hexagonal MgLaAg (space group P-62m) by DFT-r2SCAN -> density of states within about 0.4 eV of the Fermi energy 0.917 states/eV per atom
rhombohedral MgV3Fe8 (space group R3m), in the MgTa3Fe8 lattice by DFT-PBEsol (remark: doubtful) -> density of states within about 0.4 eV of the Fermi energy 1.143 states/eV per atom, spin polarization near the Fermi level -13.35 %, largest atomic spin magnetic moment 1.879 μ_B
tetragonal Ba3PbCu4Te8 (space group I4mm) by DFT-r2SCAN -> density of states within about 0.4 eV of the Fermi energy 0.254 states/eV per atom
orthorhombic copper(II) tantalate (space group Cmmm) by DFT-PBEsol -> density of states within about 0.4 eV of the Fermi energy 0.263 states/eV per atom, spin polarization near the Fermi level -75.39 %, largest atomic spin magnetic moment 0.622 μ_B, energy relative to the P42/mnm ordering 35.92 meV per atom